Calculations on the calcium ruthenium copper silicide CaRuCuSi<sub>2</sub> in #119 (-1.5% biaxial strain in the (001) plane) with HSE06 hybrid DFT yield a calculated E<sub>g</sub> of 0.00 eV.
With PET-OMat-S (machine-learned potential), we obtain for InNb<sub>4</sub>GeN<sub>2</sub> in #187 a min. optical phonon freq. at Γ (imag. as negative) of 77.84 cm⁻¹.
Calculations on Co3Cr(PO4)4 in Pm with r2SCAN+U yield a G-modulus of 59.4 GPa, an E-modulus of 139 GPa, a transverse contraction ratio of 0.17, a density of 3.82 g/cm3, a modulus of hydrostatic compression of 68.7 GPa and an A^U of 0.27.
With r2SCAN and r2SCAN+rVV10, we obtain for the barium bismuth copper selenide BaBiCuSe<sub>3</sub> in #11 a highest longitudinal-optic (LO) polar mode frequency of 192 cm⁻¹.